DFT results

formula  space group  functional  result
α-UO3  P-3m1, #164  DFT-PBEsol  conventional cell volume (4 atoms) 50.43 Å³
trigonal MgTiMoO6  P312, #149  DFT (r2SCAN)  conventional cell volume 98.19 Å³; number of atoms in the cell 9; volume per atom 10.91 Å³
trigonal CsPbBiCl6  P312, #149  hybrid DFT (HSE06)  conventional cell volume (9 atoms) 360.9 Å³
orthorhombic RbNaMg2F6  Cmcm, #63  DFT (r2SCAN)  conventional cell volume (40 atoms) 504.0 Å³; volume per atom 12.60 Å³